We ran r2SCAN+rVV10 on BaSrCa2Se4 (barium strontium calcium selenide) in P2/m and found that its 1D u_rms(Ba) at 298 K is 0.094 angstrom, its 1D u_rms(Sr) at 298 K is 0.099 angstrom, its 1D u_rms(Ca) at 298 K is 0.100 angstrom and its 1D u_rms(Se) at 298 K is 0.096 angstrom.
We ran r2SCAN+U on La3Fe2O10 (lanthanum iron oxide) in C2/m and found that its 1D u_rms(La) at 298 K is 0.091 angstrom, its 1D u_rms(Fe) at 298 K is 0.070 angstrom and its 1D u_rms(O) at 298 K is 0.091 angstrom.
When NaNbS2 (sodium niobium sulfide) in P6_3/mmc is calculated with r²SCAN, the 1D u_rms(Na) at 298 K is 0.107 angstrom, the 1D u_rms(Nb) at 298 K is 0.061 angstrom and the 1D u_rms(S) at 298 K is 0.073 angstrom.
When alpha-LiNH2 in I-4 is calculated with r²SCAN, the 1D u_rms(Li) at 298 K is 0.138 angstrom, the 1D u_rms(N) at 298 K is 0.126 angstrom and the 1D u_rms(H) at 298 K is 0.234 angstrom.
When ZrCuSi (zirconium copper silicide) in Pnma is calculated with r²SCAN, the 1D u_rms(Zr) at 298 K is 0.062 angstrom, the 1D u_rms(Cu) at 298 K is 0.077 angstrom and the 1D u_rms(Si) at 298 K is 0.068 angstrom.
We ran r²SCAN on Ca2GaSbO6 in P2_1/c and found that its 1D u_rms(Ca) at 298 K is 0.079 angstrom, its 1D u_rms(Ga) at 298 K is 0.060 angstrom, its 1D u_rms(Sb) at 298 K is 0.051 angstrom and its 1D u_rms(O) at 298 K is 0.078 angstrom.
When NaCuMnSe2 in P3m1 is calculated with r²SCAN, the 1D u_rms(Na) at 298 K is 0.146 angstrom, the 1D u_rms(Cu) at 298 K is 0.151 angstrom, the 1D u_rms(Mn) at 298 K is 0.121 angstrom and the 1D u_rms(Se) at 298 K is 0.111 angstrom.
We ran r²SCAN on SrAl2GeO6 in C2/c and found that its 1D u_rms(Sr) at 298 K is 0.104 angstrom, its 1D u_rms(Al) at 298 K is 0.080 angstrom, its 1D u_rms(Ge) at 298 K is 0.082 angstrom and its 1D u_rms(O) at 298 K is 0.104 angstrom.
We ran r²SCAN on MnRh2Te2Se2 in C2/m and found that its 1D u_rms(Mn) at 298 K is 0.111 angstrom, its 1D u_rms(Rh) at 298 K is 0.079 angstrom, its 1D u_rms(Te) at 298 K is 0.083 angstrom and its 1D u_rms(Se) at 298 K is 0.087 angstrom.
We ran r²SCAN on MnV3S8 (manganese vanadium sulfide) in P6_3mc and found that its 1D u_rms(Mn) at 298 K is 0.084 angstrom, its 1D u_rms(V) at 298 K is 0.090 angstrom and its 1D u_rms(S) at 298 K is 0.089 angstrom.
We ran r2SCAN+rVV10 on ordered BaSe0.8S0.2 in Immm and found that its 1D u_rms(Ba) at 298 K is 0.104 angstrom, its 1D u_rms(Se) at 298 K is 0.107 angstrom and its 1D u_rms(S) at 298 K is 0.111 angstrom.
When tetragonal BiOCl in P4/nmm is calculated with r2SCAN+rVV10, the 1D u_rms(Bi) at 298 K is 0.087 angstrom, the 1D u_rms(O) at 298 K is 0.085 angstrom and the 1D u_rms(Cl) at 298 K is 0.108 angstrom.